DFT results

r2SCAN run on Co1 Ge2 Y1 (No. 63) finished: average Bader charge of Y = 1.71 e, average Bader charge of Co = -0.58 e, average Bader charge of Ge = -0.57 e
r2SCAN+rVV10 run on La3 O1 Tl1 (No. 221) finished: formation energy = -1.57 eV per atom
r2SCAN+U run on Al3 Cr1 O6 (No. 7) finished: single-crystal elastic constant C44 = 162 GPa, single-crystal elastic constant C55 = 164 GPa, single-crystal elastic constant C66 = 138 GPa, single-crystal elastic constant C15 = 5.7 GPa, single-crystal elastic constant C25 = 6.5 GPa, single-crystal elastic constant C35 = 8.8 GPa
r2SCAN with HSE06 band edges run on Cu2 Ge1 Se4 Sr1 (No. 40), antisite copper on the germanium sublattice (CuGe), in the growth that favours it most finished: formation energy (charge -2, Fermi level at VBM) = 3.36 eV, formation energy (charge -3, Fermi level at VBM) = 5.01 eV
PBEsol run on NbVGe2Sb2 (P4mm), Zr substituting for Nb, 1 in 4 finished: substitution energy E_sub = -0.69 eV
r2SCAN run on S3 Sc6 Se2 Te1 (No. 12) finished: reflectance (λ = 450 nm) = 20 %, reflectance (λ = 550 nm) = 43 %, reflectance (λ = 633 nm) = 53 %, reflectance (λ = 650 nm) = 54 %
r2SCAN run on O7 Pm2 Ti2 (No. 227) finished: crystallographic density Dx = 6.09 g/cm^3, energy relative to competing phases = 7 meV/atom
OFR2 run on Au1 Ga1 Ni2 (No. 123) finished: mean Fermi speed = 2.041 10⁵ m/s
HSE06 run on La2 N3 Si1 (No. 64) finished: phonon mean free path at 50% cumulative lattice thermal conductivity at 300 K (BTE, HSE06) = 2.2 nm, four-phonon scattering fraction for heat-carrying phonons at 300 K (BTE, HSE06) = 18.9 %
PET-MAD-S 1.6 (machine-learned potential) run on C3 Ge2 Si7 (No. 8) finished: compression modulus = 120 GPa
r2SCAN with HSE06 band edges run on B2 Mg3 O6 (No. 58), lithium replacing magnesium (LiMg), site 2a at 0 0 0 (remark: further charges may be stable) finished: E_ZPL (electron capture, initial charge 0) = 5.27 eV, dFC (electron capture, initial charge state 0) = 1.28 eV, avg. phonon energy (e⁻ capture at q = 0) = 94 meV, lower limit on the Huang–Rhys factor for electron capture by a center of charge 0 = 13.7, configuration-coordinate crossing-point barrier for electron capture by the 0 charge state = 3.11 eV, vertical emission energy for radiative electron capture by the 0 state = 3.99 eV
r2SCAN shifted to the HSE06 gap run on Na1 Np1 O7 P2 (No. 5) finished: 589 nm refractive index along an indicatrix axis inclined at 4° to a = 1.65, principal refractive index at 589 nm (axis nearly normal to the ab plane) = 1.66, refractive index n along [010] at λ = 589 nm = 1.70
r2SCAN + spin-orbit coupling run on Ag1 Ga1 Sn1 Te4 (No. 82), electron transport (remark: The undoped crystal's own electrons and holes change the coefficient by 10 μV/K or more up to 10¹⁹ per cm³ at 900 K, and the second set's often at heavier doping and lower temperature too. Those values hang on the gap, and on giving electrons and holes the same relaxation time. r2SCAN usually makes a gap too narrow. HSE06 gives these bands a gap of 0.96 eV) finished: peak thermoelectric power factor per relaxation time at 300 K = 6.0 ×10¹⁰ W/(m K² s), peak thermoelectric power factor per relaxation time at 600 K = 18 ×10¹⁰ W/(m K² s), peak thermoelectric power factor per relaxation time at 900 K = 28 ×10¹⁰ W/(m K² s)
HSE06 run on K3Sc2MoO6 (C2/m) finished: computed band gap = 2.93 eV
HSE06 run on Nb3 Ta4 (No. 166) finished: mean atomic volume = 18.0 Å^3/atom
r2SCAN run on Au3 Ba3 Ga2 (No. 63) finished: average Bader charge of Ba = 1.22 e, average Bader charge of Au = -1.22 e, average Bader charge of Ga = 0.01 e